Be6 H13 Li1 (C2/c) by r2SCAN -> cell volume 1302 Å³, number of atoms in the cell 160, volume per atom 8.140 Å³
K1 O10 V4 (Cmcm) by revPBE (remark: it relaxed far from the starting structure) -> cell volume 1040 Å³, number of formula units Z 4
Ag2 Mn1 Se4 Si1 (I-4) by PET-OMat-S (machine-learned potential) -> cell volume (Z = 2) 404.5 Å³
Ba1 Ca1 Sr4 (P4/mmm) by PET-MAD-S 1.6 (machine-learned potential) -> cell volume 328.5 Å³, number of atoms in the cell 6
N4 Sr3 W1 (P-42₁c) by r2SCAN+rVV10 -> cell volume (Z = 2) 273.3 Å³
chalcopyrite-type zinc tin phosphide by revPBE+D3 -> cell volume 352.0 Å³, number of formula units Z 4
C1 Mg1 Ti2 (R-3m) by r2SCAN+SOC -> cell volume (hexagonal axes, Z = 3) 184.2 Å³
Au2 Cu1 In1 (I4/mmm) by r2SCAN+rVV10 -> cell volume (Z = 2) 133.6 Å³
Li3MoO4 (P-1) by r2SCAN -> cell volume (16 atoms) 143.5 Å³
Ir3Si2 (P-3m1) by r2SCAN -> cell volume 70.55 Å³, number of formula units Z 1, volume per atom 14.11 Å³
half-Heusler VCoGe by r2SCAN -> cell volume 163.5 Å³, number of formula units Z 4, volume per atom 13.63 Å³
Cs6 Pt1 Te2 (Fm-3m) by r2SCAN+rVV10 -> cell volume 1635 Å³, number of atoms in the cell 36, volume per atom 45.41 Å³
NaLi2CrF6 (R-3) by SevenNet-l3i5 (machine-learned potential) -> cell volume (hexagonal axes) 351.7 Å³, number of formula units Z 3
Ag1 Se2 Tl1 (R-3m) by HISS -> cell volume (hexagonal axes, 12 atoms) 278.1 Å³
Ge1 Hf1 Te4 (Cmc2₁) by PET-MAD-S 1.6 (machine-learned potential) -> cell volume 738.9 Å³, number of atoms in the cell 24, volume per atom 30.79 Å³
Al4 Nb5 Ti1 W2 (I4mm) by r2SCAN-L -> cell volume 399.3 Å³, number of formula units Z 2, volume per atom 16.64 Å³
Ir2 Mg1 Ta1 (P4/mmm) by LDA -> cell volume (Z = 1) 59.93 Å³, volume per atom 14.98 Å³
Mg3Au (P63/mmc) by optB88-vdW -> cell volume 164.4 Å³, number of formula units Z 2, volume per atom 20.55 Å³
Al1 Mg30 Na1 O32 (P4/mmm) by r2SCAN -> cell volume 595.2 Å³, number of atoms in the cell 64, volume per atom 9.300 Å³
Co3 Ru1 (P-6m2) by r2SCAN -> cell volume 46.28 Å³, number of formula units Z 1
Al3AsSb2 (Imm2) by LDA -> cell volume (12 atoms) 318.4 Å³, volume per atom 26.53 Å³
Al1 Ga1 Mg1 S1 Se1 Te2 (P1) by PBEsol -> cell volume (7 atoms) 192.3 Å³
AuHg2 (I4/mcm) by r2SCAN -> cell volume 269.8 Å³, number of formula units Z 4, volume per atom 22.48 Å³
Au1 Sb1 Sn1 (P-43m) by r2SCAN -> cell volume 311.5 Å³, number of atoms in the cell 12, volume per atom 25.96 Å³